Calculated properties

1. NaErS2 (space group R-3m), Zr on Er's site: r2SCAN with HSE06 band edges (remark: further charges may be stable) spectral width of the emission at T = 300 K (h⁺ capture, initial q = 0) 0.39 eV
2. karrooite (MgTi2O5), O-site F, 4c (0, 0.78, 0.25): r2SCAN with HSE06 band edges (remark: further charges may be stable) spectral width of the emission at T = 300 K (h⁺ capture, initial q = 0) 0.48 eV
3. Ba3In2O6 (space group I4/mmm), In-site Mg: r2SCAN with HSE06 band edges emission FWHM at 300 K for electron capture in charge state 0 0.54 eV
4. GaAl3P4 (space group P-43m), vacant P site: r2SCAN with HSE06 band edges (remark: further charges may be stable) spectral width of the emission at T = 300 K (h⁺ capture, initial q = 0) 0.42 eV
5. Ca9CdO10 (space group C2/m), vacant O site, 8j, frac. coords. 0.25 0.1 0.25: r2SCAN with HSE06 band edges (remark: further charges may be stable) emission FWHM at 300 K for electron capture in charge state +2 0.53 eV
6. Cd3SiO5 (space group P4/nmm), O vacancy, site 2c at 0.25 0.25 0.89: r2SCAN with HSE06 band edges (remark: further charges may be stable) spectral width of the emission at T = 300 K (h⁺ capture, initial q = +1) 0.57 eV
7. InAlN2 (space group Pna21), C on N's site, site 4a at 0.1 0.15 0.41: r2SCAN with HSE06 band edges spectral width of the emission at T = 300 K (h⁺ capture, initial q = -1) 0.40 eV
8. Na2PtSe2 (space group Cmc21), N on Se's site, site 4a at 0 0.05 0.26: r2SCAN with HSE06 band edges spectral width of the emission at T = 300 K (h⁺ capture, initial q = -1) 0.34 eV
9. Zn3GaAlSe6 (space group R3), Se-site N, 9b site (0.0, 0.34, 0.13): r2SCAN with HSE06 band edges (remark: further charges may be stable) emission FWHM at 300 K for electron capture in charge state 0 0.39 eV
10. alpha-Al2O3, Al-site Nb: DD-RSH-CAM emission FWHM at 300 K for electron capture in charge state +2 0.86 eV
11. Sr3W2O9 (space group C2/c), vacant O site, frac. coords [0.16, 0.01, 0.41], Wyckoff symbol 8f: r2SCAN with HSE06 band edges (remark: further charges may be stable) spectral width of the emission at T = 300 K (h⁺ capture, initial q = +1) 0.72 eV
12. CuGaOS (space group P21/c), Ga antisite on the Cu site: r2SCAN with HSE06 band edges (remark: further charges may be stable) spectral width of the emission at T = 300 K (h⁺ capture, initial q = +1) 0.38 eV
13. double perovskite Ba2InTaO6, vacant Ta site: r2SCAN with HSE06 band edges emission FWHM at 300 K for electron capture in charge state -1 0.95 eV
14. RbGaCr2O8 (space group C2/m), Ba on Rb's site: r2SCAN with HSE06 band edges (remark: further charges may be stable) spectral width of the emission at T = 300 K (h⁺ capture, initial q = 0) 0.65 eV
15. HfV2O7 (space group Pa-3), interstitial H atom: r2SCAN with HSE06 band edges spectral width of the emission at T = 300 K (h⁺ capture, initial q = 0) 0.77 eV
16. Ga4SiO8 (space group C2/m), Ga antisite on the Si site: r2SCAN with HSE06 band edges (remark: further charges may be stable) emission FWHM at 300 K for electron capture in charge state 0 0.76 eV
17. Ba4PtTi2O10 (space group Cmce), Pt antisite on the Ba site, frac. coords [0, 0.23, 0.1], Wyckoff symbol 8f: r2SCAN with HSE06 band edges spectral width of the emission at T = 300 K (h⁺ capture, initial q = -2) 0.52 eV
18. Ba6Te3SeS2 (space group C2/m), Se-site N: r2SCAN+rVV10 with HSE06 band edges spectral width of the emission at T = 300 K (h⁺ capture, initial q = -1) 0.41 eV
19. ZrSi2O6 (space group C2/c), Si-site P: r2SCAN with HSE06 band edges (remark: further charges may be stable) spectral width of the emission at T = 300 K (h⁺ capture, initial q = 0) 0.75 eV
20. Mg2CdSe3 (space group Cc), Cd-site Li: r2SCAN+rVV10 with HSE06 band edges (remark: further charges may be stable) emission FWHM at 300 K for electron capture in charge state 0 0.47 eV
21. Sr2ZnO3 (space group Pnma), Sr vacancy, site 4c at 0.22 0.25 0.95: r2SCAN with HSE06 band edges emission FWHM at 300 K for electron capture in charge state -1 0.57 eV
22. zircon-type LuVO4 (space group I41/amd), V on Lu's site: r2SCAN with HSE06 band edges emission FWHM at 300 K for electron capture in charge state +1 0.60 eV
23. Li2TaNbO6 (space group R3), Li-site Tm, 3a site at (0, 0, 0): HSE06 hybrid DFT (remark: further charges may be stable) spectral width of the emission at T = 300 K (h⁺ capture, initial q = +1) 0.71 eV
24. ZnIn2Se2S2 (space group P1), S-site N, 1a site at (0.35, 0.37, 0.25): r2SCAN+rVV10 with HSE06 band edges emission FWHM at 300 K for electron capture in charge state 0 0.38 eV